| formula | symmetry | case | theory | remark | result |
|---|---|---|---|---|---|
| a-Hf0.1667Si0.1667O0.6667 | - | H_{i}, mean over sites | r²SCAN | the same calculation in HSE06 failed its lab check; a learned potential made the glass | transition level ε(+1/0) measured from the VBM 4.26 eV; transition level ε(0/-1) measured from the VBM 2.00 eV; transition level ε(+1/-1) measured from the VBM 3.13 eV |
| HgZn2S3 | Fdd2 | S vacancy, site 16b at 0.02 0.42 0.62 | DD-RSH-CAM | further charges may be stable | transition level ε(+2/0) measured from the VBM 1.25 eV; transition level ε(+2/0) measured down from the CBM 1.36 eV |
| amorphous Ga2O3 | - | interstitial Ag, mean over sites | r²SCAN | the same calculation in HSE06 failed its lab check; a learned potential made the glass; only 1 of 6 sites gave a value | transition level ε(+1/0) measured from the VBM 2.95 eV; transition level ε(0/-1) measured from the VBM 1.93 eV |
| monoclinic hafnium dioxide | - | O_{i}-W_{Hf} complex | HSE06 | W_Hf–O_i(-2) is lower with its parts further apart; the host may rearrange around W_Hf–O_i(-3) | transition level ε(-2/-3) measured from the VBM 4.68 eV; transition level ε(-2/-3) measured down from the CBM 1.01 eV |
| AgMg2InS4 | I-42m, No. 121 | V_{Ag} | r2SCAN with HSE06 band edges | further charges may be stable | transition level ε(0/-1) measured from the VBM 0.56 eV; transition level ε(0/-1) measured down from the CBM 2.26 eV |
| Mg2HgS3 | Fdd2, No. 43 | Hg_{S}, site 16b at 0.01 0.42 0.88 | HSE06 | further charges may be stable | transition level ε(+2/0) measured from the VBM 2.02 eV; transition level ε(+2/0) measured down from the CBM 0.72 eV; transition level ε(0/-2) measured from the VBM 2.73 eV; transition level ε(0/-2) measured down from the CBM 0.01 eV |
| tetragonal terbium orthophosphate | - | N_{O} | r2SCAN with HSE06 band edges | 4f levels left out | transition level ε(+1/0) measured from the VBM 1.44 eV; transition level ε(+1/0) measured down from the CBM 6.44 eV; transition level ε(0/-1) measured from the VBM 2.86 eV; transition level ε(0/-1) measured down from the CBM 5.02 eV |
| Ag2CdSnS4 | Pc, No. 7 | Cd_{Sn} | HSE06 | further charges may be stable | transition level ε(0/-1) measured from the VBM 0.33 eV; transition level ε(0/-1) measured down from the CBM 1.25 eV; transition level ε(-1/-2) measured from the VBM 0.90 eV; transition level ε(-1/-2) measured down from the CBM 0.68 eV |
| tungstenite (tungsten disulphide) | P63/mmc, No. 194 | O_{S}-Cl_{S} complex | HSE06 | at or just beyond a band edge in HSE06 | transition level ε(0/-1) measured from the VBM 1.55 eV; transition level ε(0/-1) measured down from the CBM -0.04 eV |
| ordered Ga0.875Al0.125As | F-43m, No. 216 | V_{Ga}, site 4a at 0 0 0 | r2SCAN with HSE06 band edges | - | transition level ε(-2/-3) measured from the VBM 0.77 eV; transition level ε(-2/-3) measured down from the CBM 0.69 eV |
| Mg2CdO3 | P-3m1, No. 164 | Mg_{i} | DD-RSH-CAM | further charges may be stable | transition level ε(+2/+1) measured from the VBM 3.25 eV; transition level ε(+2/+1) measured down from the CBM 1.75 eV; transition level ε(+1/0) measured from the VBM 4.22 eV; transition level ε(+1/0) measured down from the CBM 0.77 eV |
| Cu2HgGeSe2S2 | C2 | N on Se's site | r2SCAN with HSE06 band edges | - | transition level ε(0/-1) measured from the VBM 0.02 eV; transition level ε(0/-1) measured down from the CBM 0.74 eV |
| LaNbO4 | I41/a | Cl on O's site | r2SCAN with HSE06 band edges | further charges may be stable | transition level ε(+1/0) measured from the VBM 4.10 eV |
| In2MoO6 | P42/mnm | Mo vacancy | HSE06 | further charges may be stable | transition level ε(0/-4) measured from the VBM 1.64 eV; transition level ε(0/-4) measured down from the CBM 0.68 eV; transition level ε(-4/-6) measured from the VBM 1.77 eV; transition level ε(-4/-6) measured down from the CBM 0.54 eV |
| NaGaO2 | Pna21 | Cl on O's site, site 4a at 0.11 0.16 0.44 | HSE06 | - | transition level ε(+1/0) measured from the VBM 4.53 eV; transition level ε(+1/0) measured down from the CBM 0.13 eV |
| stannite-type Cu2CdSiTe4 | - | H_{i} | r2SCAN+rVV10 with HSE06 band edges | - | transition level ε(+1/-1) measured from the VBM 0.41 eV; transition level ε(+1/-1) measured down from the CBM 0.88 eV |
| Ba2YHO3 | P4/nmm, No. 129 | V_{O}, site 2c at 0.25 0.25 0.92 | HSE06 | - | transition level ε(+2/+1) measured from the VBM 2.95 eV; transition level ε(+2/+1) measured down from the CBM 1.64 eV; transition level ε(+1/0) measured from the VBM 3.50 eV; transition level ε(+1/0) measured down from the CBM 1.09 eV; transition level ε(0/-1) measured from the VBM 4.47 eV; transition level ε(0/-1) measured down from the CBM 0.12 eV |
| BaIn2Se4 | Fddd, No. 70 | V_{Se}, site 32h at 0.0 0.25 0.66 | DD-RSH-CAM | further charges may be stable | transition level ε(+2/0) measured from the VBM 1.67 eV; transition level ε(+2/0) measured down from the CBM 1.54 eV; transition level ε(0/-1) measured from the VBM 2.87 eV; transition level ε(0/-1) measured down from the CBM 0.34 eV; transition level ε(-1/-2) measured from the VBM 3.09 eV; transition level ε(-1/-2) measured down from the CBM 0.11 eV |
| β-trisilicon tetranitride | - | O_{i}-C_{N} complex | HSE06 | the host may rearrange around C_N–O_i(-3) | transition level ε(-1/-3) measured from the VBM 4.13 eV; transition level ε(-1/-3) measured down from the CBM 1.64 eV |
| BaGeTeO6 | P-6c2, No. 188 | Sb_{Te} | HSE06 | further charges may be stable | transition level ε(+1/0) measured from the VBM 0.48 eV; transition level ε(+1/0) measured down from the CBM 4.47 eV; transition level ε(0/-1) measured from the VBM 1.19 eV; transition level ε(0/-1) measured down from the CBM 3.76 eV |
| LiBaAs | P-6m2, No. 187 | Li_{Ba} | HSE06 | further charges may be stable | transition level ε(+3/-1) measured from the VBM 0.04 eV; transition level ε(+3/-1) measured down from the CBM 1.18 eV |
| CaAgSbTe3 | P21/m, No. 11 | V_{Ca} | r2SCAN+rVV10 with HSE06 band edges | - | transition level ε(0/-1) measured from the VBM 0.00 eV; transition level ε(0/-1) measured down from the CBM 1.21 eV; transition level ε(-1/-2) measured from the VBM 0.01 eV; transition level ε(-1/-2) measured down from the CBM 1.21 eV |
| zinc(II) oxide (ZnO) | - | V_{Zn}-Al_{Zn} complex | r²SCAN | - | transition level ε(+1/0) measured from the VBM -0.12 eV; transition level ε(0/-1) measured from the VBM 0.20 eV |
| calcium difluoride (CaF2) | Fm-3m, No. 225 | Y_{Ca}-Na_{Ca} complex | r²SCAN | - | transition level ε(+1/0) measured from the VBM -0.08 eV |
| norsethite barium magnesium carbonate | R-3c, No. 167 | Tb_{Ba} | r2SCAN with HSE06 band edges | further charges may be stable; 4f levels left out | transition level ε(-1/-2) measured from the VBM 5.40 eV |
| pyrochlore Sc2Si2O7 | Fd-3m | Al on Si's site | r2SCAN with HSE06 band edges | further charges may be stable | transition level ε(0/-1) measured from the VBM 0.81 eV; transition level ε(0/-1) measured down from the CBM 4.87 eV |
| Be2GeSiP4 | I-4, No. 82 | H_{i} | r2SCAN with HSE06 band edges | - | transition level ε(+1/-1) measured from the VBM 1.24 eV; transition level ε(+1/-1) measured down from the CBM 0.34 eV |
| Cs2CdSn3Se8 | P212121, No. 19 | V_{Se}, site 4a at 0.03 0.87 0.46 | r2SCAN+rVV10 with HSE06 band edges | further charges may be stable | transition level ε(+2/+1) measured from the VBM 0.27 eV; transition level ε(+2/+1) measured down from the CBM 1.74 eV; transition level ε(+1/0) measured from the VBM 0.30 eV; transition level ε(+1/0) measured down from the CBM 1.71 eV |
| Cs2O2 | Immm | N on O's site | HSE06 | - | transition level ε(+1/0) measured from the VBM 0.74 eV; transition level ε(+1/0) measured down from the CBM 2.49 eV; transition level ε(0/-1) measured from the VBM 3.00 eV; transition level ε(0/-1) measured down from the CBM 0.23 eV |
| Sr2Bi2O5 | P21/m | Pb on Bi's site, site 2e at 0.62 0.25 0.04 | r2SCAN with HSE06 band edges | further charges may be stable | transition level ε(0/-1) measured from the VBM 1.41 eV; transition level ε(0/-1) measured down from the CBM 1.80 eV |
| triclinic dimagnesium diborate | - | Si_{B}, site 2i at 0.2 0.68 0.36 | HSE06 | - | transition level ε(+1/-1) measured from the VBM 4.48 eV; transition level ε(+1/-1) measured down from the CBM 2.70 eV |
| orthorhombic zinc silicon nitride | Pna21, No. 33 | C_{N}, site 4a at 0.11 0.15 0.41 | r2SCAN with HSE06 band edges | - | transition level ε(0/-1) measured from the VBM 1.86 eV; transition level ε(0/-1) measured down from the CBM 2.99 eV |